Simulation summary

| compound | space group | functional | result |
|---|---|---|---|
| ScAlTe | P4/nmm | PBEsol | conventional cell volume (Z = 2) 131.3 Å³; volume per atom 21.89 Å³ |
| Cu$_{3}$BiS$_{4}$ | P$\bar{4}$3m | LDA | conventional cell volume (Z = 1) 153.3 Å³; volume per atom 19.17 Å³ |
| PbHgSe$_{2}$ | R$\bar{3}$m | MACE-MPA-0 (machine-learned potential) | conventional cell volume (hexagonal axes, Z = 3) 322.6 Å³ |
| SbGa5As6 | P31m | PET-MAD-S 1.6 (machine-learned potential) | conventional cell volume 296.7 Å³; number of atoms in the cell 12; volume per atom 24.73 Å³ |
| WMo$_{2}$AlN$_{4}$ | Cm | PBE | conventional cell volume (16 atoms) 200.4 Å³; volume per atom 12.53 Å³ |
| GaAl$_{4}$N$_{5}$ | R3m | r²SCAN+rVV10 | conventional cell volume (hexagonal axes) 317.1 Å³; number of formula units Z 3 |
| Si$_{3}$SbAs$_{2}$ | C2/m | r²SCAN+D4 | conventional cell volume (24 atoms) 601.9 Å³ |
| Ru$_{6}$Zn$_{5}$Sn | Cmmm | PBEsol | conventional cell volume 330.2 Å³; number of atoms in the cell 24 |